{"compound": "Sc2MgCrC", "space_group": "P4/mmm", "method": "r2SCAN", "scandium 3d occupation number per atom": 1.9, "Sc 3d-band center vs. E_F (occupied states) [eV]": -1.76, "chromium 3d occupation number per atom": 5.0, "Cr 3d-band center vs. E_F (occupied states) [eV]": -2.34, "carbon 2p occupation number per atom": 3.5, "C 2p-band center vs. E_F (occupied states) [eV]": -3.43}
{"compound": "DyPd2Ge2", "space_group": "I4/mmm", "method": "r2SCAN", "germanium 4p occupation number per atom": 2.9, "Ge 4p-band center vs. E_F (occupied states) [eV]": -3.58}
{"compound": "Nd4FeOS6", "space_group": "P6_3mc", "method": "r2SCAN", "sulfur 3p occupation number per atom": 4.8, "occupied S 3p band centre relative to the VBM [eV]": -2.72}
{"compound": "AgTe2Se3", "space_group": "I4/mmm", "method": "r²SCAN+rVV10", "selenium 4p occupation number per atom": 4.4, "Se 4p-band center vs. E_F (occupied states) [eV]": -3.54}
{"compound": "Ba2CuZn2P3", "space_group": "P6_3/mmc", "method": "r2SCAN", "barium 5p occupation number per atom": 6.0, "occupied Ba 5p band centre relative to the VBM [eV]": -13.89, "copper 3d occupation number per atom": 9.8, "occupied Cu 3d band centre relative to the VBM [eV]": -3.14, "zinc 3d occupation number per atom": 10, "occupied Zn 3d band centre relative to the VBM [eV]": -7.66}
{"compound": "La2Ni4CuAs3", "space_group": "P-4m2", "method": "r2SCAN", "lanthanum 5d occupation number per atom": 2.4, "La 5d-band center vs. E_F (occupied states) [eV]": -2.94, "lanthanum 4f occupation number per atom": 0.2, "La 4f-band center vs. E_F (occupied states) [eV]": -2.04, "nickel 3d occupation number per atom": 8.9, "Ni 3d-band center vs. E_F (occupied states) [eV]": -1.87}
{"compound": "Hf4GaC2S", "space_group": "P-6m2", "method": "r2SCAN", "hafnium 5d occupation number per atom": 2.9, "Hf 5d-band center vs. E_F (occupied states) [eV]": -3.47, "gallium 4s occupation number per atom": 1.2, "Ga 4s-band center vs. E_F (occupied states) [eV]": -5.95, "gallium 4p occupation number per atom": 2.2, "Ga 4p-band center vs. E_F (occupied states) [eV]": -2.18}
{"compound": "C10H10CuN2O4", "space_group": "P-1", "method": "r²SCAN+rVV10", "nitrogen 2p occupation number per atom": 3.3, "occupied N 2p band centre relative to the VBM [eV]": -4.36, "hydrogen 1s occupation number per atom": 0.6, "occupied H 1s band centre relative to the VBM [eV]": -5.83, "copper 3d occupation number per atom": 9.2, "occupied Cu 3d band centre relative to the VBM [eV]": -2.24}
{"compound": "Fe2Pd6Pt", "space_group": "P2_1/c", "method": "r2SCAN", "iron 3d occupation number per atom": 6.3, "Fe 3d-band center vs. E_F (occupied states) [eV]": -3.91, "palladium 4d occupation number per atom": 9.3, "Pd 4d-band center vs. E_F (occupied states) [eV]": -2.81, "platinum 5d occupation number per atom": 9.1, "Pt 5d-band center vs. E_F (occupied states) [eV]": -2.96}
{"compound": "TiFeCo2Ir2Ga2", "space_group": "P-4m2", "method": "r2SCAN", "iridium 5d occupation number per atom": 8.1, "Ir 5d-band center vs. E_F (occupied states) [eV]": -3.58, "gallium 4s occupation number per atom": 1.2, "Ga 4s-band center vs. E_F (occupied states) [eV]": -8.08, "gallium 4p occupation number per atom": 2.6, "Ga 4p-band center vs. E_F (occupied states) [eV]": -4.34}
{"compound": "RhSe", "space_group": "Cmcm", "method": "r²SCAN+rVV10", "rhodium 4d occupation number per atom": 8.1, "Rh 4d-band center vs. E_F (occupied states) [eV]": -3.42, "selenium 4p occupation number per atom": 4.2, "Se 4p-band center vs. E_F (occupied states) [eV]": -5.00}
{"compound": "ZnGe13Si17P", "space_group": "P1", "method": "r2SCAN", "zinc 3d occupation number per atom": 9.9, "Zn 3d-band center vs. E_F (occupied states) [eV]": -6.88, "germanium 4s occupation number per atom": 1.3, "Ge 4s-band center vs. E_F (occupied states) [eV]": -9.06, "germanium 4p occupation number per atom": 2.7, "Ge 4p-band center vs. E_F (occupied states) [eV]": -3.48}
{"compound": "C11H9ClO4", "space_group": "P21", "method": "r²SCAN+rVV10", "carbon 2p occupation number per atom": 2.6, "occupied C 2p band centre relative to the VBM [eV]": -5.83, "hydrogen 1s occupation number per atom": 0.7, "occupied H 1s band centre relative to the VBM [eV]": -6.19, "oxygen 2p occupation number per atom": 4.3, "occupied O 2p band centre relative to the VBM [eV]": -5.08}
{"compound": "Ca3Ag3Al", "space_group": "C2/m", "method": "r2SCAN", "silver 4d occupation number per atom": 9.9, "Ag 4d-band center vs. E_F (occupied states) [eV]": -5.20, "aluminum 3p occupation number per atom": 2.9, "Al 3p-band center vs. E_F (occupied states) [eV]": -2.20}
{"compound": "Ba2CeZrS6", "space_group": "P2_1/c", "method": "r²SCAN+rVV10", "barium 5p occupation number per atom": 6.0, "occupied Ba 5p band centre relative to the VBM [eV]": -11.77, "cerium 5d occupation number per atom": 2.3, "cerium 4f occupation number per atom": 1.0, "occupied Ce 4f band centre relative to the VBM [eV]": -0.78, "zirconium 4d occupation number per atom": 2.6}
{"compound": "SrIn2P2", "space_group": "P63/mmc", "method": "r²SCAN+rVV10", "indium 5s occupation number per atom": 1.1, "occupied In 5s band centre relative to the VBM [eV]": -6.29, "indium 5p occupation number per atom": 1.8, "phosphorus 3p occupation number per atom": 4.2, "occupied P 3p band centre relative to the VBM [eV]": -3.00}